Task: estimate the r2SCAN result for PtCuZn$_2$ (P4/mmm, No. 123).
Answer: V/N 13.4 Å³ per atom

Q: What does HSE06 give for TaRuFe$_4$ (F$\bar{4}$3m, No. 216) (remark: doubtful)?
A: The V/N is 13.5 Å³ per atom.

Q: What does PBEsol give for LaZrSi$_3$ (P6$_3$/mmc, No. 194)?
A: The V/N is 20.5 Å³ per atom.

Task: estimate the r2SCAN result for Y5CuZn4 (P4/mmm).
Answer: V/N 22.3 Å³ per atom

Task: estimate the LDA result for Cs$_2$KRbAu$_2$P$_2$ (Pm, No. 6) (at 4 GPa).
Answer: V/N 26.3 Å³ per atom

Q: What does r2SCAN give for strontium thioaluminate (Cccm, No. 66)?
A: The V/N is 28.4 Å³ per atom.

Task: estimate the r2SCAN result for Pd$_5$Ga$_4$O$_{16}$ (C2/m, No. 12).
Answer: V/N 13.4 Å³ per atom

Q: What does r2SCAN give for LaScIr (P4/nmm, No. 129)?
A: The V/N is 23.8 Å³ per atom.